Simulation summary

SrAl$_2$C$_2$ (P$\bar{3}$m1) by DFT (r2SCAN) -> conduction-band effective mass 0.38 m_e
Ta$_5$Nb$_4$Rh$_2$ (C2/m) by DFT (r2SCAN) -> L* value 84, CIE 1976 a* coordinate 0.00, color parameter b* 6, chroma C* 6